Calculated properties

Within r2SCAN+rVV10 shifted to the HSE06 gap, FrGdZnS$_3$ (Cmcm, No. 63) is found to have a refractive index n (λ → ∞) of 2.19, an optical dielectric constant of 4.79, a 589 nm refractive index of 2.28, a birefringence in the long-wavelength limit of 0.095, a refractive-index anisotropy at 589 nm of 0.116 and an Abbe number of 17. K3Sc2Te6U (C2/m, No. 12) was studied in r2SCAN+rVV10 shifted to the HSE06 gap, where its n(589 nm, E ⊥ ab) equals 2.48, its refractive index for 589 nm light polarised at an angle of 19° to the b-axis equals 2.64 and its refractive index at 589 nm for light polarized at 19° to a equals 2.69. Within r2SCAN+rVV10, Rb$_3$La$_2$NpTe$_6$ (C2/m, No. 12) is found to have a VBM offset between the two spin channels of 0.67 eV and an onset of opposite-spin states above the bottom of the conduction band of 0.13 eV. Within r²SCAN, KAsP$_2$O$_7$ (P-1, No. 2) is found to have a K$_0$ of 16 GPa.